First-principles data

crystal, symmetry, system, method, result
monoclinic Pt-Au compound PtAu₃, C2/m, -, DFT (r2SCAN), 5d orbital population per Pt atom (occupied states) 9.2; mean energy of the filled platinum 5d states measured from the Fermi level -2.46 eV; 5d orbital population per Au atom (occupied states) 9.7; mean energy of the filled gold 5d states measured from the Fermi level -4.24 eV
trigonal strontium manganese arsenide (SrMn₂As₂), P3̄m1, -, UppASD on a fit to orders in HSE06, Néel temperature used in the spin-dynamics simulation 356 K; highest magnon frequency at 300 K 12.5 THz; linewidth of the highest spin-wave mode at T = 300 K 4.0 THz
trigonal Hf₃CN₂, P3̄m1, -, RPA@r²SCAN, heat of formation -1.58 eV per atom
Cu3Sc3SiSe8, P-4, -2.4% biaxial strain in the (001) plane, DFT (r2SCAN), lowest q = 0 optical phonon frequency ν_opt (minus sign if imaginary) 33.45 1/cm